Q: What does r2SCAN give for monoclinic Y<sub>4</sub>N<sub>2</sub>SeS<sub>2</sub> (C2/m, no. 12) (remark: without LO-TO splitting)?
A: The top zone-centre optical mode is 656 1/cm.

Q: What does PBEsol give for the (10-10) facet of hexagonal Y<sub>3</sub>RuAl<sub>3</sub>Sn<sub>2</sub> (P-62m, no. 189) (12.4 Å film)?
A: The density of states N(E) averaged over approximately E<sub>F</sub> ± 0.2 eV is 0.579 states/eV per atom.

Task: estimate the r2SCAN with spin–orbit coupling result for p-type carriers in tetragonal Cs<sub>3</sub>TiF<sub>7</sub> (P4/mbm, no. 127).
Answer: absolute Seebeck coefficient S(T = 300 K) at doping level N = 1e+18 cm⁻³ 801 uV/K, absolute Seebeck coefficient S(T = 300 K) at doping level N = 1e+19 cm⁻³ 603 uV/K, absolute Seebeck coefficient S(T = 300 K) at doping level N = 1e+20 cm⁻³ 404 uV/K and absolute Seebeck coefficient S(T = 300 K) at doping level N = 1e+21 cm⁻³ 202 uV/K

Task: estimate the r2SCAN+D3(BJ) result for Nb₂SSeTe₂ (P3m1, #156) (P3m1 order with 4% unlike pairs).
Answer: cell volume per atom 24 Å³/atom

Task: estimate the r2SCAN result for Sc3Pd5In (P63/mcm).
Answer: cell volume per atom 17 Å³/atom

Task: estimate the r2SCAN result for cubic Cu<sub>6</sub>InO<sub>8</sub> (Fm-3m, no. 225).
Answer: CIELAB lightness L* 53, a* (CIELAB colour) -5, CIELAB b* -9 and chroma in the CIE L*a*b* colour space 10

Q: What does PBEsol give for monoclinic W<sub>2</sub>SiGe (P2/m, no. 10)?
A: The cell volume per atom is 15 Å³/atom.

Q: What does r2SCAN shifted to the HSE06 gap give for triclinic RbHg<sub>2</sub>GaF<sub>8</sub> (P-1, no. 2)?
A: The refractive index in the long-wavelength limit is 1.61, the high-frequency relative permittivity is 2.58, the real part of the complex refractive index at 589 nm is 1.63, the long-wavelength refractive-index anisotropy is 0.075, the birefringence at a wavelength of 589 nm is 0.080 and the constringence is 44.

Task: estimate the r2SCAN result for hexagonal Y<sub>3</sub>PtAu<sub>2</sub>In<sub>3</sub> (P-62m, no. 189).
Answer: average Y Bader charge 1.74 e, average Pt Bader charge -1.66 e, average Au Bader charge -1.82 e and average In Bader charge 0.02 e

Task: estimate the r2SCAN result for tetragonal BiCu<sub>2</sub>F<sub>8</sub> (I422, no. 97).
Answer: magnetic moment 0.1 μB per atom

Q: What does r2SCAN+rVV10 give for orthorhombic FrGdZnSe<sub>3</sub> (Cmcm, no. 63)?
A: The hole effective mass along a is 0.31 m₀, the m*<sub>h</sub>,∥c is 2.8 m₀ and the m<sub>h</sub>* along b is 5.7 m₀.

Q: What does r2SCAN with HSE06 band edges give for oxygen-site sulfur (S<sub>O</sub>) in orthorhombic aluminum oxide (Pbcn, no. 60) (site 8d at 0.15 0.39 0.4) (remark: further charges may be stable)?
A: The ZPL energy for electron capture by the +1 charge state is 5.44 eV, the reorganization energy for electron capture by the q = +1 defect is 1.29 eV, the average phonon energy for electron capture in charge state +1 is 78 meV, the Huang–Rhys factor (lower bound) for electron capture in the +1 charge state is 16.6, the configuration-coordinate crossing-point barrier for electron capture by the +1 charge state is 3.32 eV and the E<sub>em</sub> (radiative e⁻ capture, initial charge +1) is 4.14 eV.

Q: What does r2SCAN+rVV10 give for rhombohedral Ba<sub>4</sub>HfS<sub>6</sub> (R-3c, no. 167)?
A: The S quadrupolar coupling magnitude is 3.06 MHz and the S NQR frequency ν<sub>NQR</sub> (highest line) is 1.76 MHz.

Q: What does r2SCAN give for V6GaSi (Pm-3)?
A: The log-log slope of magnetic moment versus volume is 1.27 and the bulk modulus under hydrostatic loading is 193 GPa.

Task: estimate the r2SCAN result for orthorhombic ScCu<sub>5</sub>Au<sub>6</sub> (Cmmm, no. 65).
Answer: reflectance trough wavelength 500 nm and reflectance at the dip 55 %

Task: estimate the r2SCAN+rVV10 result for the rhombohedral RbHoO<sub>2</sub>(10-14)/cubic K<sub>2</sub>O(111) interface, fit 2.
Answer: interfacial work of separation 0.455 J/m², closest atomic contact across the interface 2.64 Å and interface dipole barrier 0.502 eV

Task: estimate the r2SCAN+rVV10 result for orthorhombic BaGdAuSe<sub>3</sub> (Cmcm, no. 63).
Answer: electron DOS mass m<sub>de</sub> 1.4 m₀, effective density of states in the conduction band at 300 K 4.3e+19 cm^-3, E(next same-spin CB) − E(lowest CB) 0.01 eV, effective mass of holes 0.62 m₀, valence-band density-of-states effective mass 0.71 m₀ and VB effective density of states at 300 K 1.5e+19 cm^-3

Task: estimate the LDA result for the (10-10) facet of trigonal Mg<sub>4</sub>Rh<sub>2</sub>Ag<sub>3</sub> (P-3m1, no. 164) (11.5 Å film).
Answer: density of states N(E) averaged over approximately E<sub>F</sub> ± 0.2 eV 0.387 states/eV per atom

Task: estimate the r2SCAN+U result for monoclinic Mn<sub>3</sub>O<sub>4</sub>F<sub>2</sub> (P2<sub>1</sub>/c, no. 14).
Answer: energy above the convex hull 55 meV per atom and density ρ 4.76 g/cc

Task: estimate the r2SCAN result for Nb2N3 (Pnma).
Answer: ρ × λ (worst axis) 61.9 ×10⁻¹⁶ Ω m²

Q: What does r2SCAN+rVV10 give for tetragonal BiCu<sub>3</sub>O<sub>4</sub> (I4/mmm, no. 139)?
A: The magnetic moment is 0.0 μB per atom.

Task: estimate the r2SCAN result for cubic RbCdF3 (Pm-3m).
Answer: minimum cadmium–fluorine bond distance d<sub>min</sub> 2.21 Å and minimum rubidium–fluorine bond distance d<sub>min</sub> 3.12 Å

Q: What does r2SCAN+rVV10 give for orthorhombic Ba<sub>3</sub>ZnGa (Cmcm, no. 63)?
A: The ΔE<sub>f</sub> is -0.3 eV per atom.

Q: What does r2SCAN+rVV10 give for monoclinic Rb<sub>3</sub>Tm<sub>2</sub>BiTe<sub>6</sub> (C2/m, no. 12)?
A: The effective mass of electrons at an angle of 8° to the normal of the ab plane is 0.64 m₀, the m<sub>e</sub>*[010] is 1.1 m₀ and the electron effective mass at 8° from the a axis is 1.1 m₀.